{"compound": "GeSiO4", "space_group": "I-4", "method": "PET-OMat-S (machine-learned potential)", "unit cell volume (12 atoms) [Å³]": 191.4, "volume per atom [Å³]": 15.95}
{"compound": "FeMnSnV", "space_group": "F-43m", "method": "SCAN", "remark": "doubtful: a missing or small moment may come from starting with too little spin, or none", "conventional cell volume [Å³]": 207.8, "number of atoms in the cell": 16}
{"compound": "normal spinel dimagnesium titanate", "method": "optB88-vdW", "cell volume (Z = 8) [Å³]": 605.8}
{"compound": "Ag2InSn", "space_group": "P4/mmm", "method": "PET-OMat-S (machine-learned potential)", "unit cell volume (Z = 1) [Å³]": 86.99}